Simulation summary

r2SCAN+rVV10 with HSE06 band edges run on CsAsSe₂ [Pbca], Se vacancy, 8c (0.14, 0.03, 0.42) (remark: further charges may be stable) finished: (0/+1) level relative to the valence band maximum = 0.52 eV, (0/+1) level's depth below the conduction band minimum = 1.48 eV
r2SCAN+rVV10 with HSE06 band edges run on SrCa₂Te₃ [Immm], I dopant on a Te site, Wyckoff 4j, x = 0.5, y = 0, z = 0.17 (remark: further charges may be stable) finished: (0/+1) level relative to the valence band maximum = 2.29 eV, (0/+1) level's depth below the conduction band minimum = 0.04 eV